DFT results

According to GGA-PBE, Mg2SmCr9 (space group P4/mbm) has a unit-cell volume of 354.2 Å³ and a number of atoms in the cell of 24.

According to r2SCAN+rVV10+SOC, CdSn2As2 (space group R-3m) has a unit-cell volume (hexagonal axes) of 363.1 Å³, a number of atoms in the cell of 15 and a volume per atom of 24.20 Å³.

At the GGA-PBEsol level, CaGaAlSe4 (space group Cmcm) shows a unit-cell volume (Z = 4) of 724.2 Å³.

According to r2SCAN+U, yttrium orthovanadate (space group I41/amd) has a unit-cell volume (24 atoms) of 319.4 Å³ and a volume per atom of 13.31 Å³.

At the r²SCAN level, Sc5Ga2Sn2 (space group Cmce) shows a unit-cell volume (Z = 4) of 798.1 Å³.

At the GGA-PBEsol level, In2BNAs2 (space group Imm2) shows a unit-cell volume (Z = 2) of 225.5 Å³ and a volume per atom of 18.79 Å³.

At the GGA-PBEsol level, lithium iron(III) oxide (space group R-3m) shows a unit-cell volume (hexagonal axes) of 95.05 Å³, a number of formula units Z of 3 and a volume per atom of 7.921 Å³.

According to r2SCAN+rVV10, CuHg2GaSe4 (space group I-42m) has a unit-cell volume of 400.6 Å³ and a number of formula units Z of 2.

According to r²SCAN, HfVB4 (space group P6/mmm) has a unit-cell volume of 52.86 Å³, a number of atoms in the cell of 6 and a volume per atom of 8.810 Å³.

According to PBEsol+D3, GaPO4 (space group I-4) (remark: doubtful: it relaxed to a cell whose proportions differ from the given one's by over 8%) has a unit-cell volume of 161.6 Å³ and a number of atoms in the cell of 12.

According to HSE06, Al5PAs2Sb2 (space group Imm2) has a unit-cell volume (20 atoms) of 496.2 Å³ and a volume per atom of 24.81 Å³.

According to SevenNet-0 (machine-learned potential), MnNi2 (space group C2/m) (remark: not the ground state) has a unit-cell volume (12 atoms) of 138.7 Å³ and a volume per atom of 11.56 Å³.

According to r2SCAN+rVV10, Mg2GaPN4 (space group Pc) has a unit-cell volume of 175.2 Å³ and a number of atoms in the cell of 16.

At the PET-MAD-S 1.6 (machine-learned potential) level, Ti2VAu (space group P42/mmc) shows a unit-cell volume (Z = 2) of 125.9 Å³.

According to r2SCAN+rVV10, TiTaAl (space group P63/mmc) has a unit-cell volume of 98.66 Å³ and a number of formula units Z of 2.

At the PET-OMAD-S (machine-learned potential) level, BaPdAlSi2 (space group I4mm) shows a unit-cell volume of 202.0 Å³, a number of formula units Z of 2 and a volume per atom of 20.20 Å³.